PET-OMat-S (machine-learned potential) gives Br6 Rb1 V1 in No. 216 a volume of the conventional unit cell of 1203 Å³ and a number of formula units Z of 4.
GGA-PBEsol predicts that zinc-blende GaN in No. 216 has a volume of the conventional unit cell (8 atoms) of 91.07 Å³.
GGA-PBEsol predicts that Mg2 S4 Zr1 in No. 12 has a volume of the conventional unit cell of 313.9 Å³ and a number of atoms in the cell of 14.
LDA gives MoN in I4/mmm a volume of the conventional unit cell (Z = 4) of 89.50 Å³.
SevenNet-l3i5 (machine-learned potential) gives Mg2 O3 Zn1 in No. 164 a volume of the conventional unit cell (12 atoms) of 138.3 Å³.
r²SCAN gives Cu1 N16 Na15 O16 Si16 in No. 1 a volume of the conventional unit cell (Z = 1) of 735.4 Å³ and a volume per atom of 11.49 Å³.
SevenNet-l3i5 (machine-learned potential) predicts that Ac2 F2 Se1 Te1 in No. 164 has a volume of the conventional unit cell (6 atoms) of 151.2 Å³ and a volume per atom of 25.20 Å³.
vdW-DF-cx predicts that Ba2 F2 P1 Sb1 Zn2 in No. 99 has a volume of the conventional unit cell of 172.3 Å³ and a number of atoms in the cell of 8.